According to r²SCAN, monoclinic CaMgO$_{5}$Rh$_{2}$ in P2$_{1}$/m, No. 11 has a conventional cell volume of 763.2 Å³ and a number of atoms in the cell of 72. At the r²SCAN level, rhombohedral Cu$_{2}$In$_{5}$Li$_{3}$O$_{10}$ in R$\bar{3}$m, No. 166 shows a conventional cell volume (hexagonal axes, 60 atoms) of 717.0 Å³. At the GGA-PBEsol level, gallium(III) phosphide (GaP) shows a conventional cell volume of 160.8 Å³ and a number of atoms in the cell of 8. According to BLYP, monoclinic Ag$_{2}$S$_{2}$ScSe$_{4}$Sr$_{2}$Y in C2/m, No. 12 has a conventional cell volume (Z = 2) of 622.1 Å³. According to GGA-PBEsol, monoclinic Ca$_{5}$O$_{6}$Sr in C2/m, No. 12 has a conventional cell volume of 338.2 Å³, a number of atoms in the cell of 24 and a volume per atom of 14.09 Å³. According to HSE, zircon-type LuVO4 in I41/amd has a conventional cell volume of 307.4 Å³ and a number of atoms in the cell of 24. According to r²SCAN+rVV10, monoclinic SnTe$_{4}$W in Cm, No. 8 has a conventional cell volume of 345.7 Å³ and a number of formula units Z of 2. At the r²SCAN level, tetragonal B$_{2}$MnRu$_{5}$Sc$_{2}$ in P4/mbm, No. 127 shows a conventional cell volume (20 atoms) of 260.2 Å³ and a volume per atom of 13.01 Å³. According to rVV10, CS14 in R-3m has a conventional cell volume (hexagonal axes) of 1143 Å³ and a number of formula units Z of 3. At the SCAN+rVV10 level, trigonal AlGaInP$_{3}$ in P3m1, No. 156 shows a conventional cell volume (6 atoms) of 131.1 Å³ and a volume per atom of 21.85 Å³. At the MACE-MPA-0+D3(BJ) (machine-learned potential) level, cubic Ba$_{2}$MnMoO$_{6}$ in Fm$\bar{3}$m, No. 225 shows a conventional cell volume (Z = 4) of 566.9 Å³. According to MS0, ThSi2-type yttrium disilicide has a conventional cell volume (Z = 4) of 229.7 Å³ and a volume per atom of 19.14 Å³. According to r²SCAN, rhombohedral Ac$_{3}$Bi$_{4}$Th in R$\bar{3}$m, No. 166 has a conventional cell volume (hexagonal axes) of 937.4 Å³, a number of atoms in the cell of 24 and a volume per atom of 39.06 Å³. According to LDA, A15 SiTa$_{3}$ has a conventional cell volume (8 atoms) of 127.5 Å³. According to r²SCANh, orthorhombic potassium tetrabromoindate (KInBr$_{4}$) in Pnna, No. 52 has a conventional cell volume of 873.6 Å³ and a number of atoms in the cell of 24. According to HSEsol, triclinic AgPb$_{7}$Sn$_{8}$Te$_{16}$ in P1, No. 1 has a conventional cell volume (Z = 1) of 1017 Å³.